Simulation summary

Task: estimate the r2SCAN+rVV10 result for the scandium zirconium carbide ScZr<sub>3</sub>C<sub>3</sub> in P2/m, monoclinic.
Answer: shear modulus G 121 GPa and Young's modulus E 290 GPa

Task: estimate the r²SCAN result for HfVIr intermetallic in Imma, orthorhombic.
Answer: V<sub>zz</sub>(Hf) -3.49 ×10²¹ V/m², magnitude of e²qQ/h at the Hf site 284 MHz, max. NQR freq. (Hf) 56.6 MHz, V<sub>zz</sub>(V) -2.92 ×10²¹ V/m² and quadrupole asymmetry parameter for vanadium 0.03

Task: estimate the r²SCAN result for the copper indium gallium sulfide Cu<sub>2</sub>InGaS<sub>4</sub> in I-4, tetragonal.
Answer: rms vibrational amplitude of copper along a single axis at T = 0 K 0.053 Å, rms vibrational amplitude of indium along a single axis at T = 0 K 0.041 Å, rms vibrational amplitude of gallium along a single axis at T = 0 K 0.043 Å and rms vibrational amplitude of sulfur along a single axis at T = 0 K 0.050 Å

Q: What does r²SCAN give for the (10-10) surface plane of strontium niobium oxide Sr<sub>5</sub>Nb<sub>4</sub>O<sub>15</sub> in P-3c1, trigonal (outermost layer O, subsurface Sr<sub>2</sub>NbO<sub>2</sub>)?
A: The surface energy σ is 1.10 J/m².

Q: What does r²SCAN give for alpha-N<sub>2</sub>SZr<sub>2</sub>?
A: The electron effective mass m* is 0.44 m_e.

Task: estimate the r2SCAN with HSE06 band edges result for lithium at the zinc position in AlNOZn in Pmc2<sub>1</sub>, orthorhombic (Δμ from equilibrium with the host's decomposition products) (remark: further charges may be stable).
Answer: formation energy in the 0 charge state with the Fermi level at the valence band maximum 2.18 eV and formation energy in the -1 charge state with the Fermi level at the valence band maximum 3.46 eV

Q: What does r2SCAN+rVV10 with HSE06 band edges give for Sb vacancy in SbPS4 in P-1 (site 2i at 0.09 0.5 0.32)?
A: The trap level E<sub>t</sub> − E<sub>v</sub> (+/−) is 0.82 eV, the trap depth E<sub>c</sub> − E<sub>t</sub> (+/−) is 1.92 eV, the trap level E<sub>t</sub> − E<sub>v</sub> (−/3−) is 1.79 eV and the trap depth E<sub>c</sub> − E<sub>t</sub> (−/3−) is 0.95 eV.

Task: estimate the r2SCAN+rVV10 result for AsIn<sub>3</sub>Se<sub>2</sub>Te in Cm, monoclinic.
Answer: volume per atom 31.0 Å3/atom

Q: What does r2SCAN+rVV10 give for C<sub>9</sub>H<sub>6</sub>O<sub>3</sub>W in P2<sub>1</sub>/m, monoclinic?
A: The Bader volume averaged over W sites is 15.1 Å3, the Bader volume averaged over H sites is 5.8 Å3, the Bader volume averaged over C sites is 10.9 Å3 and the Bader volume averaged over O sites is 18.9 Å3.

Task: estimate the r²SCAN result for Ta<sub>2</sub>Nb<sub>5</sub>Pd<sub>2</sub> intermetallic in P-1, triclinic.
Answer: magnitude of e²qQ/h at the Pd site 41.7 MHz and max. NQR freq. (Pd) 11.6 MHz

Task: estimate the r2SCAN+rVV10 with HSE06 band edges result for R-3m ScAlCO(11-20) on R-3m CsICl2(10-11).
Answer: valence band step from CsICl<sub>2</sub> to ScAlCO 2.51 eV and conduction band step from CsICl<sub>2</sub> to ScAlCO 0.48 eV

Q: What does r²SCAN give for Th3P4-type La<sub>3</sub>S<sub>4</sub>?
A: The reflectance (λ = 450 nm) is 22 %, the reflectance (λ = 550 nm) is 18 %, the reflectance (λ = 633 nm) is 17 % and the reflectance (λ = 650 nm) is 17 %.

Task: estimate the r²SCAN result for SrPd4GaSn2 in R-3m.
Answer: V<sub>zz</sub>(Sr) -1.48 ×10²¹ V/m², quadrupole asymmetry parameter for strontium 0.00, magnitude of e²qQ/h at the Sr site 10.9 MHz, max. NQR freq. (Sr) 1.82 MHz, V<sub>zz</sub>(Ga) -2.42 ×10²¹ V/m² and quadrupole asymmetry parameter for gallium 0.00

Q: What does r2SCAN+rVV10 give for Fm-3m Co(100) on P-3m1 Cs2PtC2(11-20)?
A: The smallest cross-interface atomic separation is 2.14 Å and the interfacial dipole is 2.56 eV.

Q: What does r²SCAN give for the lithium tin sulfide Li<sub>2</sub>Sn<sub>2</sub>S<sub>3</sub> in C2/m, monoclinic?
A: The calculated minimum direct energy gap is 0.92 eV and the bandgap calculated with spin–orbit coupling (SOC) is 0.55 eV.

Q: What does r2SCAN+rVV10 give for amorphous Al32Ta7Te61 oxide (remark: a learned potential made the glass)?
A: The mass per unit volume is 5.03 g/cm^3.

Task: estimate the r²SCAN result for Ir<sub>3</sub>Zn intermetallic in Imm2, orthorhombic.
Answer: density of states N(E) averaged over approximately E<sub>F</sub> ± 0.2 eV 0.456 states/eV per atom and mean magnitude of the group velocity on the Fermi surface 5.596 10⁵ m/s

Q: What does r²SCAN give for Y<sub>3</sub>RhSn<sub>3</sub> intermetallic in C2/m, monoclinic?
A: The free-carrier plasma frequency is 2.45 eV, the square root of the mean-square Fermi velocity is 3.19 ×10⁵ m/s, the figure of merit ρ<sub>0λ</sub> is 28.2 ×10⁻¹⁶ Ω m², the lowest plasma frequency ω<sub>p</sub> is 1.82 eV, the highest plasma frequency ω<sub>p</sub> in any direction is 2.74 eV and the figure of merit ρλ along the optimal transport axis is 22.3 ×10⁻¹⁶ Ω m².

Q: What does r²SCAN give for Y2CuZn in P4/mmm?
A: The V<sub>zz</sub>(Zn) is -0.28 ×10²¹ V/m², the quadrupole asymmetry parameter for zinc is 0.00, the magnitude of e²qQ/h at the Zn site is 0.815 MHz and the max. NQR freq. (Zn) is 0.244 MHz.

Q: What does r2SCAN+rVV10 give for the cesium gadolinium sulfide CsGdS<sub>2</sub> in R-3m, rhombohedral (absolute temperature 600 K)?
A: The wavenumber below which vibrational modes carry 50% of the heat current is 47 1/cm and the wavenumber below which vibrational modes carry 90% of the heat current is 108 1/cm.

Q: What does r²SCAN give for the calcium platinum gallium silicide Ca<sub>2</sub>Pt<sub>7</sub>GaSi<sub>3</sub> in I-4m2, tetragonal?
A: The electron occupation of the 3p subshell per silicon atom is 3.0 and the Si 3p-band center vs. E<sub>F</sub> (occupied states) is -4.12 eV.

Task: estimate the HSE result for MnPt2Co3 in C2/m (+0.75% uniaxial strain along [010]) (remark: doubtful: the cell isn't fully relaxed).
Answer: net spin moment 1.86 μB per atom

Q: What does r2SCAN+U give for the lithium silver manganese chloride LiAg<sub>2</sub>MnCl<sub>6</sub> in P1, triclinic?
A: The magnitude of e²qQ/h at the Mn site is 26.2 MHz and the max. NQR freq. (Mn) is 7.63 MHz.

Q: What does r²SCAN give for Ba<sub>3</sub>NaO<sub>20</sub>Si<sub>6</sub>Y<sub>3</sub> in Ama2, orthorhombic?
A: The bulk modulus B is 95 GPa.